Simulation summary

compound, functional, electron effective mass at 13° from [011] [mₑ], electron effective mass at 20° from [01−1] [mₑ], effective mass of electrons at an angle of 19° to the normal of the (100) plane [mₑ]
triclinic Ca2P2O7·2H2O, r2SCAN, 0.51, 0.55, 0.59